formula & symmetry & functional & result \\
\hline
LiN3 & C2/m & rVV10 & volume of the unit cell (Z = 2) 85.60 Å³ \\
Cu1 Rh1 Si2 Zr1 & I$\bar{4}$m2 & r2SCAN & volume of the unit cell (Z = 2) 147.2 Å³; volume per atom 14.72 Å³ \\
LaPdGe & P-6m2 & r2SCAN & unit cell volume (Z = 3) 203.6 Å³; volume per atom 22.62 Å³ \\
Br2 O4 Pb2 Sn1 Te1 & Amm2 & r2SCAN & cell volume V (20 atoms) 407.2 Å³ \\
Si2 Ta1 W2 Zr1 & Fmm2 & OFR2 & conventional cell volume 374.9 Å³; number of atoms in the cell 24 \\
Mg1 O3 Zr1 & R$\bar{3}$ & r2SCAN & conventional cell volume (hexagonal axes) 348.3 Å³; number of formula units Z 6; volume per atom 11.61 Å³ \\
Ba6 O8 Ti1 & Fm$\bar{3}$m & r2SCAN & unit cell volume (60 atoms) 1209 Å³; volume per atom 20.14 Å³ \\
Ag3 Bi1 Ga2 Se6 & C2/m & BEEF-vdW & conventional cell volume (Z = 2) 554.0 Å³ \\
Bi1 K1 O6 Ti2 & P4mm & vdW-DF3-opt1 & unit cell volume (10 atoms) 123.3 Å³ \\
Lu2 Mg1 O4 & I4/mmm & SevenNet-l3i5 (machine-learned potential) & cell volume V (Z = 2) 164.3 Å³ \\
TiFeCoGa & F-43m & r2SCAN & unit cell volume 190.9 Å³; number of formula units Z 4 \\
Ga1 Mg1 Zn1 & C2/m & r2SCAN & cell volume 209.6 Å³; number of formula units Z 4 \\